Computed values

With r2SCAN+U shifted to the HSE06 gap, we obtain for NiSb3(PO4)6 (space group R3) a refractive index at 589 nm (across c) of 1.78 and a refractive index at 589 nm (along c) of 1.74.